DFT-r2SCAN gives K2Si2O5 (C2/c, No. 15) a unit cell volume (Z = 8) of 1062 Å³ and a volume per atom of 14.75 Å³.